Simulation summary

## A-type Lu2O3 [P-3m1]
r2SCAN results
unit cell volume: 61.70 Å³
number of formula units Z: 1
volume per atom: 12.34 Å³

## Mn₂AsTe [I4̄2d, No. 122]
r2SCAN results
volume of the unit cell (16 atoms): 438.6 Å³

## RbHgF₃ [R3̄c, No. 167]
r2SCAN results
cell volume V (hexagonal axes): 649.8 Å³
number of atoms in the cell: 30

## Ti₂Fe₃Ge₂ [R3m, No. 160]
PBE results
conventional cell volume (hexagonal axes, 21 atoms): 283.7 Å³
volume per atom: 13.51 Å³

## Ta₂WAl₃ [R3̄m, No. 166]
PBEsol results
volume of the conventional unit cell (hexagonal axes, 18 atoms): 285.2 Å³
volume per atom: 15.84 Å³

## double perovskite barium indium tantalate
r2SCAN results
unit cell volume: 572.8 Å³
number of formula units Z: 4
volume per atom: 14.32 Å³

## HfTi₂Pd₄Sb₄ [Ama2, No. 40]
PET-OMat-S (machine-learned potential) results
unit cell volume: 972.1 Å³
number of atoms in the cell: 44

## Sc3NiGa2Al3 [P-62m]
PBEsol results
unit-cell volume: 150.6 Å³
number of atoms in the cell: 9
volume per atom: 16.73 Å³

## Ba2MnAlN3 [P-1]
r2SCAN results
cell volume (28 atoms): 476.8 Å³

## ScCrW₄ [Cm, No. 8]
PBEsol results
volume of the conventional unit cell: 185.9 Å³
number of atoms in the cell: 12

## CrRuTcO₃F₆ [P3c1, No. 158]
r2SCAN+U results
volume of the conventional unit cell (Z = 2): 289.0 Å³

## MgNb2Ni3 [P4/mmm]
PET-OMat-S (machine-learned potential) results
unit cell volume (6 atoms): 85.30 Å³
volume per atom: 14.22 Å³